Calculated properties

With PBEsol, we obtain for HfNbB4 (space group No. 191) a cell volume V (Z = 1) of 56.38 Å³.

With PBEsol, we obtain for Ta (space group Fm-3m) a volume of the unit cell of 72.94 Å³, a number of atoms in the cell of 4 and a volume per atom of 18.23 Å³.

Calculations on BTe (space group No. 164) with HSE06+D3 yield a unit cell volume of 78.60 Å³ and a number of formula units Z of 2.

With r²SCAN+rVV10, we obtain for TlPO2F2 (space group No. 63) a cell volume V (24 atoms) of 388.1 Å³.

With LDA, we obtain for alpha-CF4 a cell volume V of 220.0 Å³ and a number of formula units Z of 4.

Calculations on RuTe2 (space group No. 205) with PBEsol yield a volume of the conventional unit cell (Z = 4) of 259.2 Å³ and a volume per atom of 21.60 Å³.

With r²SCAN+U, we obtain for SmBiV2W2O12 (space group No. 4) a unit cell volume (Z = 2) of 435.6 Å³ and a volume per atom of 12.10 Å³.

Calculations on SrIrZn2 (space group No. 160) with HSE06 yield a cell volume (hexagonal axes, Z = 3) of 270.5 Å³ and a volume per atom of 22.54 Å³.

With r2SCAN, we obtain for CaZn4Se5 (space group No. 119) a unit cell volume of 497.2 Å³ and a number of atoms in the cell of 20.

Calculations on PtCu6 (space group No. 2) with HSE06 yield a volume of the unit cell of 87.74 Å³ and a number of atoms in the cell of 7.

Calculations on Tb2FeRuSi2 (space group No. 115) with r²SCAN+rVV10 yield a cell volume V (6 atoms) of 109.9 Å³.

With PBEsol, we obtain for Nb4VRu3 (space group No. 65) a unit-cell volume of 245.3 Å³ and a number of formula units Z of 2.

Calculations on Ga2AlP3 (space group No. 156) with GFN1-xTB (tight binding) yield a unit-cell volume (Z = 2) of 265.4 Å³ and a volume per atom of 22.12 Å³.

With PBEsol, we obtain for Y2BiO2 (space group I4/mmm) a volume of the unit cell (Z = 2) of 196.5 Å³ and a volume per atom of 19.65 Å³.

Calculations on Cu2Au3Zn4 (space group No. 12) with r2SCAN yield a conventional cell volume of 261.5 Å³, a number of atoms in the cell of 18 and a volume per atom of 14.53 Å³.

With OFR2, we obtain for Ti3Fe2Ag (space group No. 123) a unit-cell volume of 83.64 Å³ and a number of atoms in the cell of 6.

With MACE-MPA-0 (machine-learned potential), we obtain for NbTa2VC4 (space group P4/mmm) a conventional cell volume (8 atoms) of 86.08 Å³ and a volume per atom of 10.76 Å³.

Calculations on SrCaPtAg (space group No. 5) with r2SCAN yield a cell volume of 211.8 Å³ and a number of formula units Z of 2.

Calculations on 8H-ZnS with MACE-MPA-0 (machine-learned potential) yield a unit-cell volume (Z = 8) of 323.5 Å³ and a volume per atom of 20.22 Å³.

Calculations on Sc2B (space group P-3m1) with LDA yield a unit cell volume of 59.05 Å³ and a number of atoms in the cell of 3.

Calculations on TaNbMoSi6 (space group No. 3) with PBEsol yield a unit-cell volume (Z = 1) of 126.1 Å³.

With PET-MAD-S 1.6 (machine-learned potential), we obtain for zinc-blende AlAs (space group F-43m) a unit cell volume of 183.4 Å³, a number of formula units Z of 4 and a volume per atom of 22.93 Å³.

Calculations on CsZn4As3 (space group No. 123) with r2SCAN yield a unit cell volume (8 atoms) of 186.1 Å³ and a volume per atom of 23.27 Å³.

With MACE-MPA-0 (machine-learned potential), we obtain for Ba6MgZnO8 (space group No. 155) a cell volume V (hexagonal axes, 48 atoms) of 937.5 Å³ and a volume per atom of 19.53 Å³.

With PET-OMat-S+D3(BJ) (machine-learned potential), we obtain for ZrNBr (space group R-3m) a cell volume V (hexagonal axes, 18 atoms) of 334.6 Å³.

With PBEsol, we obtain for Mn5Ga (space group No. 65) a cell volume of 133.3 Å³ and a number of atoms in the cell of 12.

Calculations on TaNi12Ge3 (space group No. 123) with r2SCAN yield a conventional cell volume of 180.5 Å³ and a number of formula units Z of 1.

With HSE06, we obtain for Cs5AuAs2 (space group No. 166) a volume of the conventional unit cell (hexagonal axes, Z = 3) of 981.5 Å³.

Calculations on InTe (space group No. 194) with revPBE+D3(BJ) yield a unit cell volume of 279.3 Å³ and a number of atoms in the cell of 8.

With r2SCAN, we obtain for CuInSnTe4 (space group No. 82) a cell volume of 465.3 Å³ and a number of formula units Z of 2.

With GFN1-xTB (tight binding), we obtain for pyrite-type RuO2 a unit cell volume of 116.6 Å³ and a number of atoms in the cell of 12.

Calculations on Ti2Mn3PdCd2 (space group No. 69) with PBEsol (remark: doubtful) yield a conventional cell volume of 472.7 Å³ and a number of formula units Z of 4.